Simulation summary

At the r2SCAN+rVV10 level, Al3GaSb4 (P-43m) shows a unit cell volume of 232.2 Å³ and a number of formula units Z of 1.
According to PBE, MoHfSi (F-43m) has a unit cell volume of 223.2 Å³ and a number of atoms in the cell of 12.
According to r²SCAN, Ga8C (C2/m) has a unit cell volume (Z = 12) of 1984 Å³.
According to optPBE-vdW, BeMg3S4 (R-3m) has a unit cell volume (hexagonal axes) of 396.9 Å³ and a number of atoms in the cell of 24.
At the r²SCAN level, SrRhGe (Pnma) shows a unit cell volume of 249.0 Å³ and a number of formula units Z of 4.
At the r²SCAN level, Zr3CdC2 (P63/mmc) shows a unit cell volume (Z = 2) of 200.0 Å³.
According to r²SCAN, CuNb2C (P63/mmc) has a unit cell volume (8 atoms) of 111.7 Å³ and a volume per atom of 13.97 Å³.
At the PET-OMat-S (machine-learned potential) level, BiLi2Rb4Sb (Amm2) shows a unit cell volume of 664.5 Å³ and a number of formula units Z of 2.
At the r2SCAN+rVV10 level, Cu2SiSe2S (Cmc21) shows a unit cell volume of 461.8 Å³, a number of atoms in the cell of 24 and a volume per atom of 19.24 Å³.
According to PET-MAD-S 1.6 (machine-learned potential), ordered PbS0.5Te0.5 (R-3m) has a unit cell volume (hexagonal axes) of 369.3 Å³, a number of atoms in the cell of 12 and a volume per atom of 30.77 Å³.
According to r2SCAN-L, MgBaN12 (F222) has a unit cell volume of 776.6 Å³, a number of atoms in the cell of 56 and a volume per atom of 13.87 Å³.
At the r²SCAN level, Pt2LiGe (Cmcm) shows a unit cell volume of 232.8 Å³ and a number of atoms in the cell of 16.
At the r²SCAN level, Ni2CoMg3 (Fd-3m) shows a unit cell volume (96 atoms) of 1435 Å³ and a volume per atom of 14.95 Å³.
At the PBE level, LuOCl (P4/nmm) shows a unit cell volume of 115.5 Å³, a number of atoms in the cell of 6 and a volume per atom of 19.25 Å³.
According to MACE-MPA-0 (machine-learned potential), h-RuZrP has a unit cell volume (9 atoms) of 138.3 Å³.
According to r²SCAN, Zn2BeSe3 (P3m1) has a unit cell volume of 125.4 Å³, a number of atoms in the cell of 6 and a volume per atom of 20.90 Å³.